First-principles data

Cs4AgBr3 [Cmmm] by r²SCAN+rVV10 → energy of formation -1.4 eV/atom
PdCuSn [I4mm] by DFT-r2SCAN → resistivity times mean free path along worst axis 10.5 ×10⁻¹⁶ Ω m²
Mn3GeCl8 [R-3m] by r²SCAN+U+rVV10 → mean electron mass 2.50 m_e
ScAu4Zn6 [P-6m2] by DFT-r2SCAN → states at the Fermi level per eV per atom of its element (Sc 3d) 1.12, states at the Fermi level per eV per atom of its element (Au 5d) 0.066, states at the Fermi level per eV per atom of its element (Zn 3d) 0.006
Li2Mn3TeO8 [C2/c] by DFT-HSE06 → computed least direct gap 2.03 eV, computed band gap with spin-orbit coupling 2.01 eV
Ga3AlP4 [I-42m], Si(Al) center, under the most favorable growth conditions for the defect by r²SCAN with HSE06 band edges → formation energy with Fermi level in mid gap 0.12 eV
CuNiPdSe4 [Imma] by DFT-r2SCAN → resistivity times mean free path along worst axis 30.5 ×10⁻¹⁶ Ω m², spin polarisation of current 59 %
niobium oxydichloride (NbOCl2) [C2] by r²SCAN+rVV10 → nearest neighbours (Nb–O) 1.81 Å, nearest neighbours (Nb–Cl) 2.44 Å
a-Hf11.7La10.9Al10.2Y4.9O62.3 by DFT-r2SCAN (remark: a learned potential made the glass) → static dielectric constant 18.212
Nb2C(011) on RuAs2(010) by r²SCAN+rVV10 with HSE06 band edges (remark: this method failed a lab check: a barrier's change between two metals on one substrate) → electron barrier 0.0476 eV, hole barrier 0.951 eV
Fe3O2(PO4)2 [P21/c] by r²SCAN+U and HSE06 → static permittivity 13
YMg4Au [P-62m] by DFT-r2SCAN → states at the Fermi level per eV per atom of its element (Y 4d) 1.74, states at the Fermi level per eV per atom of its element (Au 5d) 0.063
TiWMoMn [F-43m] by DFT-r2SCAN → energy of formation 0.0 eV/atom
Y2(CN2)3 [C2/m] by DFT-r2SCAN → percent change of axes for 1 percent of volume (a) 0.43, percent change of axes for 1 percent of volume (b) 0.49, percent change of axes for 1 percent of volume (c) 0.11
RbNaIn2Br4 [P2/m] by r²SCAN+rVV10 → energy of formation -1.2 eV/atom
C12H12CuN4O4 [C2/c] by r²SCAN+rVV10 → energy above hull 189 meV/atom, cohesive energy 5.00 eV/atom, density 1.83 g/cm³
CuPtO2 [Pmna] by DFT-HSE06 → sizes of the largest moments within atomic spheres (Cu) 0.72 μB
Mg3ZnSe4 [P-43m], neutral Se vacancy, Se-rich by r²SCAN+rVV10 → defect formation energy 4.3 eV
HfSe5 [Cmcm] by r²SCAN+rVV10 → exfoliation energy 16.9 meV/Å², depth of a free layer's highest filled level below the vacuum's 5.121 eV, net moment of a free layer 0 μB per nm², computed excess of a free layer's band gap over the crystal's 0.00 eV, step in the vacuum level across a free layer 0.00 eV
walstromite (BaCa2Si3O9), V(Ca) center, Wyck. 2i, x/a = 0.27, y/b = 0.22, z/c = 0.49 by r²SCAN with HSE06 band edges (remark: further charges may be stable) → transition level above valence band (-1/-2) 2.14 eV, transition level below conduction band (-1/-2) 4.37 eV
YMgAgCd [F-43m] by DFT-r2SCAN → colour CIELAB (L*) 66, colour CIELAB (a*) 15, colour CIELAB (b*) -9, colour CIELAB (C*) 17
Sn3Se2Te [P21/m] by MACE-MPA-0 (machine-learned potential) → lowest optical phonon at the zone centre (negative if imaginary) 21.90 cm⁻¹
MnPt2PdCo2 [P4mm] by DFT-PBEsol → net moment 1.1 μB/atom
WMoTe2S2 [P-6m2] by r²SCAN+rVV10 → reflectance (450 nm) 41 %, reflectance (550 nm) 39 %, reflectance (633 nm) 42 %, reflectance (650 nm) 43 %